Simulation summary

At the GGA-PBEsol level, β-NaGaO₂ shows a unit-cell volume (Z = 4) of 211.5 Å³ and a volume per atom of 13.22 Å³.

According to r²SCAN+rVV10, GaSbSe2Te (P3m1) has a unit-cell volume (Z = 1) of 130.5 Å³.

According to HSE, CsAgP₂O₆ (P2₁/c) has a unit-cell volume of 683.6 Å³ and a number of formula units Z of 4.

According to rev-vdW-DF2, Hf₂Pd₃Ag (P4mm) has a unit-cell volume of 103.7 Å³ and a number of formula units Z of 1.

According to WC, BaCaLaNbO6 (Cm) has a unit-cell volume of 299.9 Å³, a number of atoms in the cell of 20 and a volume per atom of 14.99 Å³.

According to GGA-PBEsol, Al3Pt2 (P-3m1) has a unit-cell volume (5 atoms) of 79.38 Å³.

According to CHGNet 0.3.0 (machine-learned potential), ZrSi₃O₈ (P3) has a unit-cell volume of 226.7 Å³, a number of formula units Z of 1 and a volume per atom of 18.89 Å³.

At the GGA-PBE level, KScHg₂F₈ (Cm) shows a unit-cell volume of 528.2 Å³ and a number of formula units Z of 2.

According to r²SCAN, LaMnPN (P4/nmm) has a unit-cell volume of 152.6 Å³ and a number of atoms in the cell of 8.

According to r²SCAN, Sn2(PO4)Cl (Ama2) has a unit-cell volume (32 atoms) of 571.5 Å³.

At the SevenNet-0 (machine-learned potential) level, cubic CsPbF₃ (Pm3̄m) shows a unit-cell volume of 117.6 Å³, a number of atoms in the cell of 5 and a volume per atom of 23.53 Å³.

At the GGA-PBEsol level, Pb₅S₄Se (I4/m) shows a unit-cell volume of 525.1 Å³, a number of formula units Z of 2 and a volume per atom of 26.25 Å³.

At the GGA-PBEsol level, ZrGaAl2 (P4/mmm) shows a unit-cell volume (Z = 1) of 66.95 Å³.

At the PET-OMat-S (machine-learned potential) level, RuAsS (P2₁) shows a unit-cell volume (12 atoms) of 199.0 Å³.

At the r²SCAN+SOC level, Ba2IrZnN (P4/mmm) shows a unit-cell volume of 126.9 Å³ and a number of formula units Z of 1.

According to r²SCAN, YSc₂Be₃Al₃Si₃C₉ (P6₃) has a unit-cell volume (Z = 2) of 448.6 Å³ and a volume per atom of 10.68 Å³.

According to r²SCAN, HfW (Pm-3m) has a unit-cell volume (Z = 1) of 36.58 Å³.

At the r²SCAN level, In₃PSb₂ (P3m1) shows a unit-cell volume of 191.7 Å³ and a number of formula units Z of 1.

At the r²SCAN level, In4AsN3 (P-43m) shows a unit-cell volume (Z = 1) of 147.1 Å³.

According to DFT-LDA, PbSnO2 (P4mm) has a unit-cell volume of 70.15 Å³ and a number of atoms in the cell of 4.

At the r²SCAN0 level, beta-YF₃ shows a unit-cell volume of 189.0 Å³ and a number of atoms in the cell of 16.

According to r²SCAN+rVV10, C₉H₈N₄ (P2₁) has a unit-cell volume of 393.5 Å³ and a number of atoms in the cell of 42.

According to GAM, Cs₂USe₄ (I4/mmm) has a unit-cell volume (Z = 2) of 565.2 Å³.

According to DFT-LDA, fluorite ZrO₂ has a unit-cell volume (12 atoms) of 125.6 Å³ and a volume per atom of 10.47 Å³.